r²SCAN predicts that V$_{2}$NiH$_{6}$ (C2/m, monoclinic) has a conventional cell volume (Z = 2) of 112.7 Å³.

r²SCAN+rVV10 predicts that HgIn2ThI6 (R3) has a unit-cell volume (hexagonal axes) of 1406 Å³ and a number of formula units Z of 3.

r²SCAN+rVV10 predicts that RbBeB3O6 (P-6) has a unit cell volume of 137.3 Å³ and a number of atoms in the cell of 11.

r²SCAN+rVV10 gives wurtz-stannite AgCd2GaSe4 (Pmn21) a unit cell volume of 423.2 Å³ and a number of formula units Z of 2.